First-principles data

| formula | space group | functional | result |
|---|---|---|---|
| tetragonal ZrO<sub>2</sub> | - | DFT (LDA) | unit cell volume (Z = 2) 65.07 Å³ |
| Mn<sub>2</sub>O<sub>6</sub>S | P-42m, no. 111 | DFT-PBE | cell volume 266.8 Å³; number of atoms in the cell 18; volume per atom 14.82 Å³ |
| Sr7Pb2B2N4 | P4/nmm | r²SCAN+rVV10 | volume of the unit cell (Z = 2) 726.3 Å³ |
| Sn2CS2 | I4/mmm | PBE+D3(BJ) | unit cell volume (Z = 2) 177.8 Å³ |
| Pt<sub>3</sub>OsY<sub>2</sub>Si<sub>4</sub> | P-4m2, no. 115 | SevenNet-l3i5 (machine-learned potential) | volume of the unit cell (10 atoms) 172.1 Å³ |
| NbSi3C2Ge2 | P-4m2 | OFR2 | unit-cell volume (Z = 1) 116.6 Å³; volume per atom 14.58 Å³ |
| AlCa<sub>2</sub>AsO<sub>6</sub> | P2<sub>1</sub>/c, no. 14 | DFT (r2SCAN) | unit-cell volume 201.2 Å³; number of formula units Z 2 |
| WO3 | Pm-3m | DFT-PBEsol | volume of the conventional unit cell (4 atoms) 54.67 Å³ |
| Mo<sub>2</sub>NbTa | Fm-3m, no. 225 | DFT (r2SCAN) | unit-cell volume 266.3 Å³; number of formula units Z 4; volume per atom 16.65 Å³ |
| Hg<sub>3</sub>Cd<sub>2</sub>S<sub>2</sub>Te<sub>3</sub> | Cm, no. 8 | Stillinger-Weber (force field) | unit cell volume 598.7 Å³; number of atoms in the cell 20; volume per atom 29.93 Å³ |
| C<sub>3</sub>F<sub>6</sub> | P-1, no. 2 | rVV10 | volume of the conventional unit cell (Z = 2) 221.9 Å³ |
| KAmMo2O8 | C2/c | DFT (r2SCAN) | cell volume V 661.0 Å³; number of atoms in the cell 48 |
| ScNi2Zn | P4/mmm | DFT (LDA) | unit-cell volume (4 atoms) 50.70 Å³ |
| HgHf<sub>2</sub>N<sub>2</sub> | P4mm, no. 99 | DFT-PBE | conventional cell volume (5 atoms) 96.49 Å³; volume per atom 19.30 Å³ |
| VEu<sub>2</sub>O<sub>4</sub> | I4/mmm, no. 139 | DFT (r2SCAN) | unit-cell volume (Z = 2) 179.6 Å³ |
| antifluorite Li<sub>2</sub>Te | - | DFT-PBE | unit cell volume (Z = 4) 277.6 Å³; volume per atom 23.13 Å³ |
| Al<sub>2</sub>Ga<sub>2</sub>InSb<sub>5</sub> | Cm, no. 8 | DFT-PBEsol | unit cell volume 598.3 Å³; number of formula units Z 2; volume per atom 29.91 Å³ |
| MnTa<sub>4</sub> | I4/m, no. 87 | MACE-MPA-0 (machine-learned potential) | unit cell volume (Z = 2) 166.5 Å³ |
| Mn<sub>3</sub>CsO<sub>6</sub> | C2, no. 5 | r²SCAN+U | conventional cell volume 311.8 Å³; number of atoms in the cell 20 |
| MgYAgAu | I4/mmm | MACE-MPA-0 (machine-learned potential) | conventional cell volume 336.7 Å³; number of atoms in the cell 16 |
| Zn3HgSSe3 | Pm | DFT-PBEsol | volume of the unit cell 184.6 Å³; number of formula units Z 1 |
| LiYbW2O8 | P2/c | r²SCAN+rVV10 | unit cell volume (24 atoms) 281.8 Å³ |
| Al<sub>2</sub>InAs<sub>3</sub> | Cc, no. 9 | DFT (r2SCAN) | unit cell volume (24 atoms) 589.0 Å³ |
| RuRhO<sub>4</sub> | Cmmm, no. 65 | DFT (r2SCAN) | cell volume 124.8 Å³; number of atoms in the cell 12 |
| cubic BaTiO3 | Pm-3m | AM05 | unit-cell volume 63.25 Å³; number of atoms in the cell 5 |
| SnCuO<sub>2</sub> | P4mm, no. 99 | r²SCAN+rVV10 | unit cell volume 63.22 Å³; number of formula units Z 1; volume per atom 15.80 Å³ |
| Ir<sub>2</sub>YbBaN<sub>2</sub> | P-4m2, no. 115 | DFT (r2SCAN) | volume of the unit cell (Z = 1) 109.5 Å³ |
| Ca3Bi | Pm-3m | DFT-PBE | unit cell volume (Z = 1) 133.5 Å³ |
| AlCo<sub>4</sub>Ge | Pmc2<sub>1</sub>, no. 26 | DFT (r2SCAN) | volume of the unit cell (Z = 2) 137.9 Å³; volume per atom 11.49 Å³ |
| Mg4PbP2As2 | P4/mmm | DFT-PBEsol | cell volume 218.6 Å³; number of formula units Z 1 |
| Cd<sub>2</sub>Ba<sub>2</sub>Sb<sub>2</sub>O | I4/mmm, no. 139 | N12 | unit-cell volume 397.5 Å³; number of atoms in the cell 14 |
| Cu<sub>2</sub>Ni<sub>5</sub>Cr | I4/mmm, no. 139 | DFT (r2SCAN) | cell volume (16 atoms) 175.0 Å³ |